{"formula": "InBr", "sg": "Cmcm", "xc": "r²SCAN + SOC", "valence-band spin splitting Δv [meV]": 0.00, "valence-band linear Rashba/Dresselhaus spin-splitting coefficient [eV Å]": 0.00, "spin-splitting energy ΔE (CB) [meV]": 0.00, "k-linear conduction-band spin-splitting coefficient [eV Å]": 0.00}
{"formula": "Sr2GaGe6", "sg": "C2/m, monoclinic", "xc": "DFT-r2SCAN", "average net Bader charge per Sr atom [e]": 1.36, "average net Bader charge per Ga atom [e]": 0.13, "average net Bader charge per Ge atom [e]": -0.47}
{"formula": "LiLa2VO6", "sg": "P-1, triclinic", "case": "at T = 600 K", "xc": "DFT-r2SCAN", "percentage ratio of third-order to harmonic forces under classical thermal sampling": 22, "four-phonon percentage of the total scattering rate of heat-carrying phonons": 11, "percent of lattice heat conduction due to interband phonon tunneling": 27}
{"formula": "D023-ZrGa3", "case": "dilute solid solution of tantalum", "xc": "DFT-r2SCAN", "remark": "it replaces Zr; with a chemical potential of -2.09 eV for the replaced atom", "dissolution energy from the elemental solute [eV]": -0.42}
{"formula": "Tl2Cu2PuSe4", "sg": "C2/m, monoclinic", "xc": "r²SCAN+rVV10", "average Bader volume of Tl [Å³]": 29.5, "average Bader volume of Cu [Å³]": 13.6, "average Bader volume of Pu [Å³]": 19.6, "average Bader volume of Se [Å³]": 28.3}
{"formula": "Cr5Se8", "sg": "C2/m, monoclinic", "xc": "DFT-r2SCAN", "formation energy [eV atom⁻¹]": -0.79}
{"formula": "KBePO4", "sg": "Pna21, orthorhombic", "case": "Al_Be defect", "xc": "r²SCAN with HSE06 band edges", "E(1-/1+) - E_VBM [eV]": 5.62, "E_CBM - E(1-/1+) [eV]": 1.59}
{"formula": "Cd5Cu", "sg": "Cmmm", "xc": "DFT-r2SCAN", "formation energy [eV atom⁻¹]": 0.09}